Calculated properties

Q: What does DFT (r2SCAN) give for Ti2Be (I4/mcm)?
A: The unit cell volume (12 atoms) is 168.4 Å³.

Task: estimate the DFT (r2SCAN) result for ZrVSi2 (P4/mmm).
Answer: unit cell volume (4 atoms) 68.88 Å³ and volume per atom 17.22 Å³

Q: What does DFT (r2SCAN) give for In2PN (P-4m2)?
A: The unit cell volume is 80.92 Å³, the number of formula units Z is 1 and the volume per atom is 20.23 Å³.

Q: What does DFT (r2SCAN) give for orthorhombic Mn2Au5Si (Pbam, orthorhombic)?
A: The unit cell volume (16 atoms) is 267.9 Å³.

Q: What does Stillinger-Weber (force field) give for Hg2Zn2S3Se (P3m1)?
A: The unit cell volume is 184.1 Å³ and the number of formula units Z is 1.

Task: estimate the DFT (PBEsol) result for Fr9Bi2Sb (Immm).
Answer: unit cell volume 1219 Å³, number of formula units Z 2 and volume per atom 50.79 Å³

Q: What does PET-MAD-S 1.6 (machine-learned potential) give for trigonal TiVMo2N4 (P3m1, trigonal)?
A: The unit cell volume is 76.91 Å³ and the number of atoms in the cell is 8.

Task: estimate the DFT (r2SCAN) result for tetragonal Ba2Ag3Zn4Al (P-4m2, tetragonal).
Answer: unit cell volume (Z = 1) 230.9 Å³ and volume per atom 23.09 Å³